[r2SCAN+U] perovskite TlCoF3: strongest Raman line efficiency = 0 ×10⁻⁹ per cm per sr, total Raman efficiency = 0 ×10⁻⁹ per cm per sr